Experiment gives Ti (P63/mmc) a = 2.95, c = 4.681 Å (α (hcp), XRD) and a density of 4.5 g/cm³ (wire). At the DFT-r2SCAN level, α-Ti (space group P63/mmc) shows a length of lattice vector a of 2.938 Å, a unit cell dimension c of 4.644 Å, a density of 4.581 g/cc and a mean nearest-neighbour distance of 2.875 Å. At the DFT-r2SCAN level, a neutral missing N atom (next to 3 Al and 1 Sc) in monoclinic Sc₂GaAl₅N₈ (space group Cm, #8) (supercell size: 32 atoms) shows an average nearest-neighbor outward relaxation at the defect site of -0.019 Å and a maximum atomic displacement in the host lattice of 0.146 Å. According to r2SCAN+rVV10 with HSE06 band edges, a substitutional K impurity at the Ba site in rock-salt BaS (space group Fm3̄m, #225) (at the chemical potential limit most favorable to the defect) (remark: further charges may be stable) has an energy of formation for net charge +1 with the electron chemical potential at the VBM of 1.24 eV, an energy of formation for net charge 0 with the electron chemical potential at the VBM of 1.11 eV and an energy of formation for net charge -1 with the electron chemical potential at the VBM of 1.59 eV. At the DFT (LDA) level, hexagonal BiSF (space group P6₃mc, #186) (remark: doubtful: it includes the strain energy of another functional's geometry) shows a ΔHf of -1.37 eV/atom. At the r2SCAN+rVV10 level, triclinic C₁₀H₁₅Cl₂CrO (space group P1̄, #2) shows a site-projected magnetic moment of Cr of 0.79 μB and a site-projected magnetic moment of O of -0.13 μB. According to DFT-r2SCAN, monoclinic Zn₃TeS₂ (space group Cc, #9) has an average second-order on-site IFC of Zn atoms of 99 N/m, an average second-order on-site IFC of Te atoms of 144 N/m and an average second-order on-site IFC of S atoms of 140 N/m. At the DFT-r2SCAN level, tetragonal Pd₂Si (space group P4/nmm, #129) shows an incompressibility of 177 GPa. At the DFT-r2SCAN level, trigonal SrAlRuO₆ (space group P312, #149) (at a temperature of 300 K) shows a third-order force as a percentage of the second-order force for classical thermal displacements of 16, a percent of heat-carrying phonon scattering due to four-phonon processes of 6 and a percent of lattice heat conduction due to interband phonon tunneling of 8. According to DFT-HSE06, orthorhombic TlSc₂IO₈ (space group Cmmm, #65) has a computed min. direct gap of 3.09 eV, a bandgap calculated with spin–orbit coupling (SOC) of 2.96 eV and a computed Eg^dir (with SOC) of 3.11 eV. According to DFT-r2SCAN, HfAgB (space group P-3m1) has an imaginary part of the dielectric constant due to interband transitions at 3 eV of 8.7 and an imaginary part of the dielectric constant due to interband transitions at 5 eV of 7.4. At the DFT-PBEsol level, trigonal CaWF₆ (space group P312, #149) shows an electronic density of states near the Fermi level (within about 0.2 eV) of 1.959 states/eV per atom, a Voigt–Reuss–Hill shear modulus of 13.66 GPa, an E_VRH of 35.82 GPa, a C11 of 36.07 GPa, a C12 of 22.34 GPa and a C13 of 30.01 GPa. At the DFT-r2SCAN level, tetragonal CuAg₂Au₉ (space group P4/mmm, #123) shows an average QTAIM atomic volume of Cu of 11.5 Å3, an average QTAIM atomic volume of Ag of 15.1 Å3 and an average QTAIM atomic volume of Au of 18.0 Å3.